PET-OMat-S (machine-learned potential) gives tetragonal LiBaInSb2 [I-4m2, No. 119] a single-crystal elastic constant C44 of 8.74 GPa, a ν (Hill average) of 0.318, a polycrystalline longitudinal elastic wave velocity v_l of 3.031 km/s, a S-wave velocity of the polycrystalline material of 1.565 km/s and a θ_D from the mean sound velocity of 166.4 K. PET-OMat-S (machine-learned potential) predicts that hexagonal VFeCo6 [P-6m2, No. 187] has a single-crystal elastic constant C44 of 89.76 GPa, a ν (Hill average) of 0.244, a polycrystalline longitudinal elastic wave velocity v_l of 5.902 km/s, a S-wave velocity of the polycrystalline material of 3.435 km/s and a θ_D from the mean sound velocity of 513.3 K.